Simulation summary

rhombohedral Au2Pt3La (R3m)
functional: LDA
cell volume V (hexagonal axes, 18 atoms): 324.4 Å³

monoclinic Cr4Si3 (P2/m)
functional: r2SCAN
cell volume V (Z = 11): 950.9 Å³

trigonal Sn3S4Se2 (P-3m1)
functional: PBE+D3(BJ)
cell volume V (Z = 1): 210.8 Å³

BaSrNb2O6 (Fm-3m)
functional: PBEsol
cell volume V: 530.0 Å³
number of atoms in the cell: 40

MgCdZnS3 (Cm)
functional: HISS
cell volume V (Z = 2): 267.2 Å³

trigonal AlCoFe2Ti2 (P3m1)
functional: r2SCAN
cell volume V: 73.26 Å³
number of atoms in the cell: 6

Li2Mn(SO4)F2 (P-1)
functional: r2SCAN
cell volume V (Z = 2): 212.0 Å³

monoclinic Sc2Te2S (C2/c)
functional: r2SCAN
cell volume V: 532.6 Å³
number of formula units Z: 4
volume per atom: 26.63 Å³

tetragonal EuP2O4I (P4/mmm)
functional: PBEsol
cell volume V: 117.9 Å³
number of atoms in the cell: 8

hexagonal LiAgNaSb (P63mc)
functional: vdW-DF-cx
cell volume V: 176.5 Å³
number of formula units Z: 2

Zr2InS4 (P2/m)
functional: optB86b-vdW
cell volume V (Z = 1): 174.8 Å³

orthorhombic ZnCd2SnO4 (Imma)
functional: r²SCAN+rVV10
cell volume V: 420.9 Å³
number of atoms in the cell: 32
volume per atom: 13.15 Å³

La2Zn7Ge (P-4m2)
functional: r2SCAN
cell volume V (10 atoms): 193.5 Å³
volume per atom: 19.35 Å³

monoclinic Sn2Mg2P3As (C2)
functional: HSE06
cell volume V (16 atoms): 409.2 Å³
volume per atom: 25.58 Å³

Zr7N (R-3)
functional: PBEsol
cell volume V (hexagonal axes, 24 atoms): 482.9 Å³

rhombohedral Sc5Li3Te8 (R-3m)
functional: r2SCAN
cell volume V (hexagonal axes): 1232 Å³
number of formula units Z: 3

monoclinic Cu5Pt (P2/m)
functional: SevenNet-l3i5 (machine-learned potential)
cell volume V (Z = 1): 74.86 Å³
volume per atom: 12.48 Å³

rhombohedral CuY2LiSe4 (R3m)
functional: r2SCAN
cell volume V (hexagonal axes, 24 atoms): 556.1 Å³

chalcopyrite GaAgSe2
functional: MACE-MPA-0 (machine-learned potential)
cell volume V: 413.6 Å³
number of formula units Z: 4

wurtzite ZnS (P63mc)
functional: r2SCAN
cell volume V: 78.28 Å³
number of formula units Z: 2

cubic SnAu (Pm-3m)
functional: MACE-MPA-0 (machine-learned potential)
cell volume V (Z = 1): 45.18 Å³

trigonal Bi2MgO6 (P-31m)
functional: HSE06
cell volume V (Z = 1): 115.4 Å³

cubic InPd2Gd (Fm-3m)
functional: PBEsol
cell volume V: 304.8 Å³
number of formula units Z: 4

monoclinic B2S3
functional: PBE+D3
cell volume V: 776.8 Å³
number of formula units Z: 8

SrAgCl (P4/nmm)
functional: vdW-DF3-opt2
cell volume V (6 atoms): 150.8 Å³

monoclinic Co3FeB4 (Cm)
functional: MACE-MPA-0 (machine-learned potential)
cell volume V: 125.4 Å³
number of atoms in the cell: 16

tetragonal Ag2Ba3 (I4/mmm)
functional: r2SCAN
cell volume V: 399.3 Å³
number of atoms in the cell: 10

monoclinic Pb2SrRb2Se4 (C2/m)
functional: PBEsol
cell volume V: 604.6 Å³
number of formula units Z: 2
volume per atom: 33.59 Å³

Ag3FeO4 (C2/m)
functional: r²SCAN+U
cell volume V: 205.4 Å³
number of formula units Z: 2

SnNiF4 (C2/c)
functional: PBE+U
cell volume V: 763.7 Å³
number of formula units Z: 8

Ca4MgTa3N8 (R-3m)
functional: r2SCAN
cell volume V (hexagonal axes): 580.8 Å³
number of atoms in the cell: 48

tetragonal PdFr3H5 (P4/mbm)
functional: r2SCAN
cell volume V (Z = 2): 444.8 Å³